Simulation summary

DFT (LDA) run on SnSTe (P6_3mc, No. 186) finished: cell volume V = 148.2 Å³, number of formula units Z = 2
DFT-r2SCAN run on ZrPd2NiGe2 (P-4m2, No. 115) finished: unit cell volume = 97.81 Å³, number of atoms in the cell = 6, volume per atom = 16.30 Å³
DFT (LDA) run on SrLiN (I4mm, No. 107) finished: conventional cell volume (Z = 2) = 89.88 Å³
CHGNet 0.3.0 (machine-learned potential) run on TiNbO4 (I-4m2, No. 119) finished: unit cell volume (12 atoms) = 151.6 Å³
PET-OMAD-S (machine-learned potential) run on Na2TiMoO6 (R3, No. 146) finished: unit cell volume (hexagonal axes, Z = 3) = 338.8 Å³
DFT-PBE run on BeCdO2 (P3m1, No. 156) finished: cell volume V = 45.47 Å³, number of formula units Z = 1
rigid-ion Morse (force field) run on Ba2ZrTiO6 (Pmm2, No. 25) (remark: doubtful) finished: volume of the unit cell = 138.5 Å³, number of formula units Z = 1
DFT-r2SCAN run on Pb2ZrNbO6 (P4mm, No. 99) finished: unit cell volume (10 atoms) = 142.2 Å³
DFT-PBEsol run on Ni2CuGa (P4/mmm, No. 123) finished: volume of the unit cell (Z = 1) = 44.93 Å³
r2SCAN+rVV10 run on lithium indium diselenide (LiInSe2) (R-3m, No. 166) finished: unit-cell volume (hexagonal axes) = 255.8 Å³, number of atoms in the cell = 12
vdW-DF2 run on cadmium oxide (CdO) (R3m, No. 160) finished: unit cell volume (hexagonal axes, 18 atoms) = 326.0 Å³, volume per atom = 18.11 Å³
optB86b-vdW run on cadmium sulfide (CdS) (P3m1, No. 156) finished: conventional cell volume = 299.2 Å³, number of atoms in the cell = 12, volume per atom = 24.93 Å³